Simulation summary

| Formula | Space group | System | Functional | Remark | Result | measured |
|---|---|---|---|---|---|---|
| Au$_{2}$PtMg$_{3}$La$_{3}$ | P$\bar{6}$2m, no. 189 | - | r2SCAN meta-GGA | - | shear modulus of elasticity 19.8 GPa; Young's modulus (Y) 53.9 GPa; lateral contraction ratio ν 0.36; D$_{calc}$ 8.01 g cm⁻³; bulk modulus (K) 64.9 GPa; universal elastic anisotropy index 0.67 | - |
| Ru$_{2}$FeV$_{5}$ | I4/mmm, no. 139 | - | r2SCAN meta-GGA | - | C$_{11}$ 330 GPa; C$_{12}$ 155 GPa; C$_{13}$ 114 GPa; C$_{33}$ 317 GPa; C$_{44}$ 79.6 GPa; C$_{66}$ 124 GPa | - |
| Ni$_{4}$Sc$_{3}$Ge$_{4}$ | Immm, no. 71 | - | r2SCAN meta-GGA | - | mean Bader effective charge Q$_{B}$ of Sc 1.59 e; mean Bader effective charge Q$_{B}$ of Ni -0.52 e; mean Bader effective charge Q$_{B}$ of Ge -0.68 e | - |
| La3Pd3Pb2 | P63/mcm | - | DFT (PBEsol) | - | V/N 26 Å3/atom | - |
| Pd$_{3}$Zr$_{2}$ | Cmcm, no. 63 | - | r2SCAN meta-GGA | - | shear modulus of elasticity 42.9 GPa; Young's modulus (Y) 118 GPa; lateral contraction ratio ν 0.37; D$_{calc}$ 9.37 g cm⁻³; bulk modulus (K) 151 GPa; universal elastic anisotropy index 0.70 | - |
| cubic Cs2RuCl6 (cesium hexachlororuthenate(IV)) | Fm-3m | - | r²SCAN+rVV10 | - | electron effective mass m$_{n}$* (density of states) 5.0 m_0; effective conduction band density of states (300 K) 2.8e+20 cm^-3; E(next same-spin CB) − E(lowest CB) 0.02 eV; hole effective mass m$_{p}$* 6.5 m_0; m$_{h}$* (DOS) 5.8 m_0; 300 K effective density of valence-band states N$_{V}$ 3.5e+20 cm^-3 | - |
| Ti4CdAu | Pmmn | - | DFT-LDA | - | calculated VBM–CBM gap 0.0 eV | - |
| TaBaCsS$_{4}$ | P2$_{1}$/m, no. 11 | - | r²SCAN+rVV10 | - | V/N 32 Å3/atom | - |
| AgBa$_{2}$P | R$\bar{3}$m, no. 166 | - | r2SCAN meta-GGA | - | lowest ω$_{opt}$(Γ) (< 0 if imaginary) 55.52 1/cm; Tr(κ$_{L}$)/3 at 300 K 0.976 W m⁻¹ K⁻¹; lattice thermal conductivity perpendicular to the c axis at 300 K 1.073 W m⁻¹ K⁻¹; lattice thermal conductivity parallel to c (300 K) 0.782 W m⁻¹ K⁻¹; direction-averaged lattice contribution to the thermal conductivity at 300 K with every element isotopically pure 0.979 W m⁻¹ K⁻¹ | - |
| HfMo3Se2Te6 | P3m1 | +2.4% uniaxial strain along [0001] | DFT (PBEsol) | - | density of electronic states g(E) within roughly 0.4 eV on either side of the Fermi level 0.239 states/eV per atom | - |
| Au2Ag3NiIn2 | Amm2 | - | DFT (PBEsol) | - | V/N 17 Å3/atom | - |
| ThSrBa$_{2}$Te$_{7}$ | Imm2, no. 44 | - | G0W0@r²SCAN, before the exciton | - | calculated G0W0 band gap without excitonic effects 1.08 eV | - |
| LaPtInGa2 | P4/nmm | neutral Pt vacancy, 30-atom cell, from the pure elements | SevenNet-l3i5 (machine-learned potential) | - | formation enthalpy 1.3 eV | - |
| TaTl$_{2}$RbF$_{8}$ | P2/m, no. 10 | - | r2SCAN meta-GGA | - | electron effective mass m* 1.20 m_0 | - |
| RbLuS$_{2}$O$_{8}$ | P2/c, no. 13 | - | r2SCAN meta-GGA | - | high-frequency dielectric constant 2.57; ionic part of the relative permittivity 3.90; optical index n 1.60; optical birefringence 0.075; sub-bandgap reflectance 0.054; high-frequency polarizability α$_{∞}$ 13.9 Å³ per formula unit | - |
| ZrYSi | P4/nmm, no. 129 | - | r2SCAN meta-GGA | - | shear modulus of elasticity 47.2 GPa; Young's modulus (Y) 120 GPa; lateral contraction ratio ν 0.27; D$_{calc}$ 5.04 g cm⁻³; bulk modulus (K) 87.4 GPa; universal elastic anisotropy index 0.21 | - |
| MnRa$_{3}$O$_{5}$ | I4/mcm, no. 140 | - | r²SCAN+U shifted to the HSE06 gap | - | n(0) 2.00; high-frequency dielectric constant 4.01; n at 589 nm 2.07; zero-frequency electronic birefringence Δn(0) 0.059; birefringence (λ = 589 nm) 0.066; photon energy hν at the 1 per micron onset of direct absorption 2.72 eV | - |
| Bi$_{2}$SrO$_{4}$ | R$\bar{3}$m, no. 166 | - | r²SCAN+rVV10 shifted to the HSE06 gap | - | photon energy hν at the 1 per micron onset of direct absorption 3.63 eV; calculated excess of the optical onset over the energy gap 0.44 eV; photon energy hν at the 10 per micron onset of direct absorption 3.66 eV; 589 nm absorption coefficient due to k-conserving transitions 0.00 per μm; ideal solar cell efficiency for a 0.5 μm thick absorber with direct absorption only 0.7 % | - |
| MgBiRbTe$_{3}$ | P2$_{1}$/m, no. 11 | - | r²SCAN+rVV10 | - | electron effective mass m$_{n}$* (density of states) 0.49 m_0; effective conduction band density of states (300 K) 8.6e+18 cm^-3; energy offset of the second conduction band from the first 0.33 eV; hole effective mass m$_{p}$* 0.77 m_0; m$_{h}$* (DOS) 2.3 m_0; 300 K effective density of valence-band states N$_{V}$ 8.5e+19 cm^-3 | - |
| GeTeSe | Immm | - | r²SCAN+rVV10 | - | C$_{11}$ 89.9 GPa; C$_{12}$ 5.5 GPa; C$_{13}$ 18.7 GPa; C$_{22}$ 39.7 GPa; C$_{23}$ 15.6 GPa; C$_{33}$ 50.3 GPa | - |
| Ga$_{2}$Mn$_{2}$Sc$_{2}$C(1 0 0) surface | C2/m, no. 12 | thickness t = 13.0 Å | r2SCAN meta-GGA | doubtful: the cells may be in different spin or electronic states, so their differences needn't come from the stated change | surface energy σ 1.1 J m-2 | - |
| B2 NiSi | Pm-3m | - | r2SCAN meta-GGA | - | D$_{calc}$ 6.57 g cm⁻³; energy above the convex hull of competing phases 239 meV atom⁻¹; crystal binding energy relative to isolated atoms 4.90 eV per atom; Fermi-level density of states 0.21 per eV per atom | NiSi (Pnma): density = 5.927 g/cm³ (X-ray) |
| RhTaTi | Cmcm, no. 63 | - | r2SCAN meta-GGA | - | V$_{zz}$(Ti) 1.32 ×10²¹ V/m²; (V$_{xx}$ − V$_{yy}$)/V$_{zz}$ at the Ti site 0.71; size of the Ti NMR quadrupolar coupling C$_{Q}$ 7.88 MHz; frequency of the uppermost Ti NQR line 1.60 MHz; V$_{zz}$(Ta) -8.84 ×10²¹ V/m²; (V$_{xx}$ − V$_{yy}$)/V$_{zz}$ at the Ta site 0.51 | - |
| ordered In$_{0.5}$Al$_{0.5}$Bi | R3m, no. 160 | - | r2SCAN meta-GGA | - | lowest ω$_{opt}$(Γ) (< 0 if imaginary) 22.29 1/cm | - |